First-principles data

At the DFT (r2SCAN) level, Cr<sub>2</sub>Ti<sub>2</sub>C<sub>3</sub> [R-3m, no. 166] shows a volume of the unit cell (hexagonal axes) of 221.1 Å³ and a number of formula units Z of 3.